DFT results

tetragonal gallium arsenate (space group #82) | PBEsol+U | unit-cell volume: 189.2 Å³ | number of atoms in the cell: 12